BEEF-vdW gives beta-triuranium octoxide (remark: other calculations of this phase find no net moment) a total magnetic moment of 2.00 μB per formula unit.